DFT results

Task: estimate the r2SCAN result for α-Sn2P2O7 (space group P21/c, No. 14).
Answer: calculated smallest direct gap including spin–orbit coupling (SOC) 3.86 eV